| Formula | Symmetry | Method | Result |
|---|---|---|---|
| MnGaSi | I4/mmm | phonons alone in r2SCAN, at 300 K | r2SCAN electron mean free path at 300 K, including any spin-orbit correction 5.0 nm; phonon-limited electrical resistivity at 300 K 38.51 μΩ-cm |
| Al₃Pd₄Zr₂ | #12 | r²SCAN | V_zz(Zr) 5.14 ×10²¹ V/m²; EFG asymmetry parameter η at the Zr site 0.48; Zr quadrupolar coupling magnitude 21.9 MHz; maximum zirconium nuclear quadrupole resonance (NQR) frequency 6.30 MHz |
| Fe2HfAl | Fm-3m | r²SCAN | size of the spin moment per iron atom with spin-orbit interaction included 2.21 Bohr magnetons |
| Ir₁₂Ba₇B₁₂ | #166 | r²SCAN | bulk modulus B 116 GPa |